First-principles data

ScTcB4 (Cmmm) by r2SCAN → atomic volume 10 Å³/atom
NaY4Se5 (No. 166) by r²SCAN+rVV10 → spectral width of the transparent region above the lowest plasmon frequency 0.63 eV, hyperbolic bandwidth 0.41 eV, chroma in the L*a*b* color space 49, CIELAB lightness 44, a* (CIE 1976 L*a*b*) 48, CIELAB yellow-blue coordinate b* 8
Re2Os4Ir3Be6 (No. 139) by r2SCAN → density 16.83 g cm⁻³, cohesive energy Ec 6.44 eV per atom, density of states at the Fermi energy 0.49 per eV per atom
Cs2PtHg (No. 164) by r²SCAN+rVV10 → incompressibility 22 GPa
1T-TiSSe, 2D sheet, 2 layers by PBEsol (remark: doubtful: it includes the strain energy of another functional's geometry) → energy of cleavage 0.1 J/m^2
KBrO3 (R3m) by r2SCAN → highest Γ-point phonon frequency without LO–TO splitting 800 cm^-1, position of the strongest Raman peak between 700 and 1400 cm⁻¹ 800 cm^-1, Raman scattering efficiency of the strongest peak in the 700–1400 cm⁻¹ range 418.6 10⁻⁹ per cm and steradian, Raman efficiency summed over all non-longitudinal modes between 700 and 1400 cm⁻¹ 712.9 10⁻⁹ per cm and steradian, area of the dominant Raman band in the 700–1400 cm⁻¹ window normalised to the whole-spectrum area 48 %
HfMn2Ru9 (R3m) by PBE → maximum site-projected spin moment 2.320 μB
K2LiCuF6 (Fm-3m) by r2SCAN → highest magnetic moment on any atom 1.22 μB, magnetization 0.00 T, energy of the lowest non-ferromagnetic order relative to the ferromagnetic state -6 meV per magnetic atom